Q: What does r2SCAN give for AcOBr (P4/nmm)?
A: The calculated density is 7.61 g/cm^3 and the E_hull (compound itself excluded from the hull) is -189 meV/atom.
Measurements on AcOBr (P4/nmm) find a density of 7.9 g/cm³ (tetragonal, 298 K).

Task: estimate the r2SCAN result for AlMo₂Ti (P4/mmm).
Answer: DOS within ~0.2 eV of EF 0.594 states/eV per atom, Fermi-surface average of vF 4.086 10⁵ m/s, arithmetic mean of the Voigt and Reuss shear moduli 81.09 GPa, isotropic Young's modulus in the Voigt–Reuss–Hill (VRH) scheme 209.4 GPa, elastic stiffness constant C11 254.8 GPa and elastic stiffness constant C12 136.7 GPa